Calculated properties

compound, symmetry, theory, result
monoclinic AgS4TaTl2, P21/c, r²SCAN+rVV10, electron mass (at 2° from c) 0.65 m_e; electron mass (along b) 1.8 m_e; electron mass (at 2° from the normal to the bc plane) 19 m_e
RbLaTiO4, P4/nmm, r2SCAN, electron mass (in the ab plane) 0.60 m_e
monoclinic Ba2FeN2, C2/m, r2SCAN, electron mass (at 23° from the normal to the ab plane) 0.44 m_e; electron mass (along b) 0.47 m_e; electron mass (at 2° from [10−1]) 1.6 m_e
rhombohedral InO3Sb, R-3, r²SCAN+rVV10, electron mass (in the ab plane) 1.1 m_e; electron mass (along c) 2.3 m_e
Tl2Cu2TeO6, C2/m, r2SCAN, electron mass (along a) 5.2 m_e; electron mass (along b) 6.0 m_e; electron mass (normal to the ab plane) 9.9 m_e
monoclinic Cl6NaRuTl, C2, r²SCAN+rVV10, electron mass (at 2° from [10−1]) 22 m_e
CsRe(PO4)2, P-3, r2SCAN, electron mass (in the ab plane) 2.6 m_e
CsCaTiF6, C2/m, r²SCAN+U, electron mass (at 2° from c) 37 m_e